DFT results

With r2SCAN, we obtain for monoclinic Cu(OH)F [Pc] a ρ_calc of 4.59 g/cm^3, a formation energy with respect to competing phases of 23 meV per atom and a crystal binding energy relative to isolated atoms of 3.77 eV per atom.